HgGa4As4Te (P1, #1) (start: r²SCAN, carriers: electrons) was studied in G0W0 from r2SCAN, with spin-orbit coupling where it matters, at 300 K, where its G0W0 electron density-of-states effective mass equals 0.05 m0.